{"formula": "Sr2NBr", "sg": "R-3m", "xc": "PET-OMAD-S (machine-learned potential)", "isotropically averaged linear thermal expansion coefficient (TEC) at room temperature [ppm/°C]": 17.89, "thermodynamic Grüneisen parameter γ_th at room temperature": 1.573, "constant-pressure heat capacity (Cp) at room temperature [J/(mol K)]": 96.08, "S_298.15 [J/(mol K)]": 144.16}
{"formula": "rock-salt LaSe", "sg": "Fm-3m", "xc": "PET-OMAD-S (machine-learned potential)", "isotropically averaged linear thermal expansion coefficient (TEC) at room temperature [ppm/°C]": 7.229, "thermodynamic Grüneisen parameter γ_th at room temperature": 1.257, "constant-pressure heat capacity (Cp) at room temperature [J/(mol K)]": 48.86, "S_298.15 [J/(mol K)]": 84.38, "measured": "heat capacity 11.757 cal/(mol K) (298 K), standard entropy 19.4 cal/(mol K) (298 K)"}